Compound	Symmetry	Theory	Result
Y3InO6	Ia-3	HSEsol	unit cell volume (Z = 8) 1127 Å³; volume per atom 14.09 Å³
Ru3IrNiAl5	P4mm	GGA-PBEsol	unit cell volume 129.4 Å³; number of atoms in the cell 10